Calculated properties

compound, symmetry, system, theory, refractive index at 589 nm with excitons
orthorhombic ZrSnO4, #65, at 8 GPa, G0W0+BSE, 2.061
cubic Mg2RuH6, #225, +1% uniaxial strain along [111], HSE06+BSE, 2.407
orthorhombic Ca3MgO4, #65, -, HSE06+BSE, 2.012
hexagonal delafossite ScCuO2, -, +1.5% shear strain between [11-20] and [1-100], HSE06+BSE, 2.504
tetragonal CaAcGaO4, #107, on the lattice of SrAcGaO4, HSE06+BSE, 2.129
Cd2BiSbO6, R-3, on the lattice of Zn2BiSbO6, HSE06+BSE, 2.347
cubic Ag2NaIrH6, #225, -, G0W0+BSE, 2.345
CaAgRhH6, F-43m, -, HSE06+BSE, 2.476